First-principles data

Formula, Space group, Theory, Volume of the conventional unit cell (20 atoms) [Å³]
SrFeH₈, No. 11, DFT-PBE, 165.2